[r2SCAN] AuCuRhMn [I-4m2, no. 119]: field gradient Vzz (Cu) = -1.69 ×10²¹ V/m², field gradient's asymmetry (Cu) = 0.16, quadrupole coupling size (Cu) = 8.97 MHz, highest NQR line (Cu) = 4.50 MHz
[r2SCAN] AlNdH6 [R-3m, no. 166]: field gradient Vzz (Al) = -1.80 ×10²¹ V/m², field gradient's asymmetry (Al) = 0.00, quadrupole coupling size (Al) = 6.37 MHz, highest NQR line (Al) = 1.91 MHz, field gradient Vzz (H) = 0.71 ×10²¹ V/m², field gradient's asymmetry (H) = 0.69
[r²SCAN+rVV10] ThSr2BaSe7 [Imm2, no. 44]: field gradient Vzz (Ba) = -2.19 ×10²¹ V/m², field gradient's asymmetry (Ba) = 0.96, quadrupole coupling size (Ba) = 12.5 MHz, highest NQR line (Ba) = 7.15 MHz, field gradient Vzz (Sr) = 1.90 ×10²¹ V/m², field gradient's asymmetry (Sr) = 0.56
[r²SCAN+rVV10] PbTlK2Br6 [P21/c, no. 14]: field gradient Vzz (Pb) = 2.79 ×10²¹ V/m², field gradient's asymmetry (Pb) = 0.50
[r2SCAN] Ga8CuPd2 [C2/m, no. 12]: field gradient Vzz (Pd) = -1.98 ×10²¹ V/m², field gradient's asymmetry (Pd) = 0.24, quadrupole coupling size (Pd) = 31.6 MHz, highest NQR line (Pd) = 9.39 MHz, field gradient Vzz (Cu) = -3.74 ×10²¹ V/m², field gradient's asymmetry (Cu) = 0.10
[r²SCAN+rVV10] ScPSe3S [P-1, no. 2]: field gradient Vzz (Sc) = 1.51 ×10²¹ V/m², field gradient's asymmetry (Sc) = 0.61, quadrupole coupling size (Sc) = 8.05 MHz, highest NQR line (Sc) = 1.66 MHz, field gradient Vzz (P) = -1.23 ×10²¹ V/m², field gradient's asymmetry (P) = 0.24
[r²SCAN+U] VMgLiF6 [P42nm, no. 102]: field gradient Vzz (Li) = -0.054 ×10²¹ V/m², field gradient's asymmetry (Li) = 0.54, quadrupole coupling size (Li) = 0.052 MHz, highest NQR line (Li) = 0.027 MHz, field gradient Vzz (Mg) = 0.69 ×10²¹ V/m², field gradient's asymmetry (Mg) = 0.18
[r2SCAN] ZnPtSi [Pnma, no. 62]: field gradient Vzz (Zn) = 2.09 ×10²¹ V/m², field gradient's asymmetry (Zn) = 0.42, quadrupole coupling size (Zn) = 6.17 MHz, highest NQR line (Zn) = 1.79 MHz, field gradient Vzz (Si) = -2.47 ×10²¹ V/m², field gradient's asymmetry (Si) = 0.75
[r2SCAN] Pt6Y2B [P-3m1, no. 164]: field gradient Vzz (Y) = -1.06 ×10²¹ V/m², field gradient's asymmetry (Y) = 0.00, field gradient Vzz (B) = -0.48 ×10²¹ V/m², field gradient's asymmetry (B) = 0.00, quadrupole coupling size (B) = 0.468 MHz, highest NQR line (B) = 0.234 MHz
[r2SCAN] beta-MoO3 [P21/c, no. 14]: field gradient Vzz (Mo) = -9.19 ×10²¹ V/m², field gradient's asymmetry (Mo) = 0.79, quadrupole coupling size (Mo) = 4.89 MHz, highest NQR line (Mo) = 1.34 MHz
[r2SCAN] Rh3TbB2 [P6/mmm, no. 191]: field gradient Vzz (Rh) = 6.43 ×10²¹ V/m², field gradient's asymmetry (Rh) = 0.75, field gradient Vzz (B) = -0.41 ×10²¹ V/m², field gradient's asymmetry (B) = 0.00, quadrupole coupling size (B) = 0.401 MHz, highest NQR line (B) = 0.200 MHz
[r2SCAN] Sr3LaIn2 [Pmc21]: field gradient Vzz (La) = 4.16 ×10²¹ V/m², field gradient's asymmetry (La) = 0.04, quadrupole coupling size (La) = 20.7 MHz, highest NQR line (La) = 4.44 MHz
[r2SCAN] K3Tl3CdF8 [R-3m]: field gradient Vzz (Cd) = 0.84 ×10²¹ V/m², field gradient's asymmetry (Cd) = 0.00
[r2SCAN] InPt [P63/mmc, no. 194]: field gradient Vzz (In) = 8.43 ×10²¹ V/m², field gradient's asymmetry (In) = 0.00, quadrupole coupling size (In) = 157 MHz, highest NQR line (In) = 26.2 MHz
[r2SCAN] InMg4Ba5 [P4/mmm, no. 123]: field gradient Vzz (In) = -5.04 ×10²¹ V/m², field gradient's asymmetry (In) = 0.00, quadrupole coupling size (In) = 94.1 MHz, highest NQR line (In) = 15.7 MHz
[r2SCAN] In4Mg [C2, no. 5]: field gradient Vzz (Mg) = 0.49 ×10²¹ V/m², field gradient's asymmetry (Mg) = 0.53, quadrupole coupling size (Mg) = 2.37 MHz, highest NQR line (Mg) = 0.677 MHz
[r²SCAN+U] CuCsBrF2 [Cmcm, no. 63]: field gradient Vzz (Cs) = 6.93 ×10²¹ V/m², field gradient's asymmetry (Cs) = 0.79, quadrupole coupling size (Cs) = 0.575 MHz, highest NQR line (Cs) = 0.115 MHz, field gradient Vzz (Cu) = 12.6 ×10²¹ V/m², field gradient's asymmetry (Cu) = 0.01
[r²SCAN+rVV10] Zr2GaTe4 [C2/m, no. 12]: field gradient Vzz (Ga) = -0.73 ×10²¹ V/m², field gradient's asymmetry (Ga) = 0.18, quadrupole coupling size (Ga) = 3.01 MHz, highest NQR line (Ga) = 1.51 MHz, field gradient Vzz (Zr) = -4.01 ×10²¹ V/m², field gradient's asymmetry (Zr) = 0.01
[r2SCAN] Pt2Ni [Pnma, no. 62]: field gradient Vzz (Ni) = 3.73 ×10²¹ V/m², quadrupole coupling size (Ni) = 14.6 MHz, highest NQR line (Ni) = 7.33 MHz
[r2SCAN] Hf4GeP7 [Pm]: field gradient Vzz (Ge) = -20.0 ×10²¹ V/m², field gradient's asymmetry (Ge) = 0.04, quadrupole coupling size (Ge) = 95.0 MHz, highest NQR line (Ge) = 15.8 MHz
[r²SCAN+rVV10] IrRuBa2Si2 [P-4m2, no. 115]: field gradient Vzz (Ba) = -7.16 ×10²¹ V/m², field gradient's asymmetry (Ba) = 0.03, quadrupole coupling size (Ba) = 40.9 MHz, highest NQR line (Ba) = 20.4 MHz, field gradient Vzz (Ru) = 6.60 ×10²¹ V/m², field gradient's asymmetry (Ru) = 0.00
[r2SCAN] Ag4SF2 [P21/m, no. 11]: field gradient Vzz (S) = 7.24 ×10²¹ V/m², field gradient's asymmetry (S) = 0.98, quadrupole coupling size (S) = 12.2 MHz, highest NQR line (S) = 6.98 MHz
[r²SCAN+rVV10] Hg2CaRb2Se4 [C2/m, no. 12]: field gradient Vzz (Rb) = -0.98 ×10²¹ V/m², field gradient's asymmetry (Rb) = 0.37, quadrupole coupling size (Rb) = 3.15 MHz, highest NQR line (Rb) = 1.61 MHz, field gradient Vzz (Ca) = 3.24 ×10²¹ V/m², field gradient's asymmetry (Ca) = 0.17
[r2SCAN] HfCu2Ge [Cmcm, no. 63]: field gradient Vzz (Cu) = 1.24 ×10²¹ V/m², field gradient's asymmetry (Cu) = 0.80, quadrupole coupling size (Cu) = 6.62 MHz, highest NQR line (Cu) = 3.65 MHz, field gradient Vzz (Hf) = 5.26 ×10²¹ V/m², field gradient's asymmetry (Hf) = 0.69
[r2SCAN] Fe4MnB2P [I4/mcm, no. 140]: field gradient Vzz (Mn) = 4.50 ×10²¹ V/m², field gradient's asymmetry (Mn) = 0.00, quadrupole coupling size (Mn) = 35.9 MHz, highest NQR line (Mn) = 10.8 MHz, field gradient Vzz (Fe) = 2.39 ×10²¹ V/m², field gradient's asymmetry (Fe) = 0.23
[r2SCAN] BaGeSi [Pmmm]: field gradient Vzz (Ge) = -5.71 ×10²¹ V/m², field gradient's asymmetry (Ge) = 0.43, quadrupole coupling size (Ge) = 27.1 MHz, highest NQR line (Ge) = 4.44 MHz, field gradient Vzz (Si) = 1.53 ×10²¹ V/m², field gradient's asymmetry (Si) = 0.17
[r²SCAN+U] RbFeCl3·2H2O [Pcca, no. 54]: field gradient Vzz (O) = -14.2 ×10²¹ V/m², field gradient's asymmetry (O) = 0.69, quadrupole coupling size (O) = 8.77 MHz, highest NQR line (O) = 2.44 MHz
[r2SCAN] Pb6BP5O20 [P-4, no. 81]: field gradient Vzz (B) = -0.078 ×10²¹ V/m², field gradient's asymmetry (B) = 0.00, quadrupole coupling size (B) = 0.077 MHz, highest NQR line (B) = 0.038 MHz
[r²SCAN+U] Be2CoCl6 [C2/c]: field gradient Vzz (Be) = 0.072 ×10²¹ V/m², field gradient's asymmetry (Be) = 0.83, quadrupole coupling size (Be) = 0.092 MHz, highest NQR line (Be) = 0.051 MHz, field gradient Vzz (Co) = 1.01 ×10²¹ V/m², field gradient's asymmetry (Co) = 0.52
[r2SCAN] Y5RhGa2 [Pbam]: field gradient Vzz (Rh) = -14.8 ×10²¹ V/m², field gradient's asymmetry (Rh) = 0.24, field gradient Vzz (Ga) = 5.94 ×10²¹ V/m², field gradient's asymmetry (Ga) = 0.04, quadrupole coupling size (Ga) = 24.5 MHz, highest NQR line (Ga) = 12.3 MHz
[r2SCAN] GaLiGe [P63mc, no. 186]: field gradient Vzz (Li) = 0.03 ×10²¹ V/m², field gradient Vzz (Ga) = 1.71 ×10²¹ V/m², field gradient's asymmetry (Ga) = 0.00, quadrupole coupling size (Ga) = 7.08 MHz, highest NQR line (Ga) = 3.54 MHz, field gradient Vzz (Ge) = 2.75 ×10²¹ V/m²
[r²SCAN+rVV10] PbAgK2Br6 [P21/c, no. 14]: field gradient Vzz (Pb) = 2.88 ×10²¹ V/m², field gradient's asymmetry (Pb) = 0.35